DFT results

compound	space group	method	remark	total spin moment [μB/formula unit]
Mn1 Na2 O8 P2 Sr1	P-3m1	HLE16	another spin order may be lower	5.00
Ti3CBi	Pm-3m	r2SCAN+rVV10	the magnetic order is undecided	2.42
Co4 Ni1 Pt3	C222	r2SCAN+rVV10	another spin order may be lower	9.80
V3SbH	Ama2	r²SCAN	-	0.00
N2 Pa1	P-3m1	GGA-PBEsol	-	0.00
Sr2CaTi3Pd6Sb6	P-3m1	r²SCAN	the magnetic order is undecided	3.35
Hf1 O6 Ti2	I41/amd	HSE	-	0.00
MnNiSi	Pnma	r²SCAN	-	3.05
rock-salt LaTe	Fm-3m	SCAN	-	0.00
quadruple perovskite YMn3Al4O12	-	DD-RSH-CAM	not the ground state	12.0
Nb2 Ru3 Zr1	Cmmm	r²SCAN	-	0.81
Ge1 Zr3	Cmcm	r²SCAN	the magnetic order is undecided	0.2
Ni7PtCu	Fmm2	GGA-PBEsol	another spin order may be lower	4.63
LaMgCuSb2	P3m1	r²SCAN	-	0.00
Co1 Nb2 O9 Pb3	Cm	PBE+U	another spin order may be lower	3.0
KSb2Se4	P-1	r²SCAN	-	0.00
Co2 F12 K5	C2/m	r2SCAN+U	the magnetic order is undecided	3.00
O1-CoO2	P-3m1	LDA (VWN)	doubtful: the pseudopotential, basis or grid may have caused an error; other calculations of this phase find no net moment	0.78
Gd1 In3	Pm-3m	r2SCAN+rVV10	in its own antiferromagnetic order	0.00
C2 N3 Ti4 Zr1	R-3m	GGA-PBEsol	-	0.00
Ga4 Mg7 Sr3	C2/m	r²SCAN	-	0.00
Mo1 Na4 O8 Y3	R-3m	r2SCAN+U	-	0.00
B2 Ba1 Ni1 O5	P1	r2SCAN+U	-	0.00
Cd3 P2 S2 Sn1	I-42d	r2SCAN+rVV10	-	0.00